- PrZnGa3 (space group I-4m2): r2SCAN ρ 7.13 g/cm^3, energy above the lowest-energy combination of other phases 3 meV atom⁻¹, D(EF) 0.24 per eV per atom
- ZrNbMo₂Cr₄C₄ (space group I4mm, tetragonal): r2SCAN ρ 7.603 g/cm^3, average distance from each atom to its closest neighbor 2.009 angstrom, a-axis lattice constant 4.413 angstrom, unit-cell parameter c 14.18 angstrom, mean separation ⟨d⟩ between niobium and its 5 closest neighbors 2.197 angstrom, mean separation ⟨d⟩ between zirconium and its 5 closest neighbors 2.212 angstrom